First-principles data

monoclinic Cd1 Li4 N2 [C2/m] was studied in GGA-PBEsol, where its unit cell volume equals 152.6 Å³ and its number of formula units Z equals 2.

Within r²SCAN, orthorhombic La4 O20 Pb4 Th5 [Cmcm] is found to have a conventional cell volume of 2851 Å³ and a number of formula units Z of 4.

Within GGA-PBEsol, monoclinic Ag2 Au2 Sn1 [Cm] is found to have a conventional cell volume of 179.2 Å³ and a number of formula units Z of 2.

Within r2SCAN+D3(BJ), monoclinic GeH2Br2 (dibromogermane) [C2/c] is found to have a volume of the unit cell of 898.2 Å³ and a number of formula units Z of 8.

tetragonal Nd1 O4 U1 [I4_1/amd] was studied in r²SCAN, where its unit cell volume equals 322.8 Å³ and its number of atoms in the cell equals 24.

tetragonal Ag1 Eu1 F1 Te1 [P4/nmm] was studied in HSE, where its unit cell volume (8 atoms) equals 182.1 Å³.

tetragonal Ag1 Cu1 In1 Se4 Tl1 [I-4] was studied in r²SCAN, where its cell volume equals 429.0 Å³ and its number of atoms in the cell equals 16.

Within r²SCAN, cubic Ba2 O6 Te1 Zn1 [Fm-3m] is found to have a unit cell volume (40 atoms) of 540.8 Å³.

Re(NH3)2O(OH)2·2H2O [C2] was studied in HSE06+D3, where its unit-cell volume equals 293.2 Å³ and its number of formula units Z equals 2.

trigonal Cr1 Se4 Te2 W2 [P3m1] was studied in vdW-DF3-opt2 (remark: not the ground state; doubtful), where its unit-cell volume equals 200.2 Å³ and its number of atoms in the cell equals 9.

rock-salt SrTe [Fm-3m] was studied in PET-OMat-S (machine-learned potential), where its unit cell volume equals 304.3 Å³ and its number of atoms in the cell equals 8.

monoclinic Co1 La2 O6 Sr1 [P2_1/c] was studied in r2SCAN+U, where its unit cell volume (20 atoms) equals 275.4 Å³ and its volume per atom equals 13.77 Å³.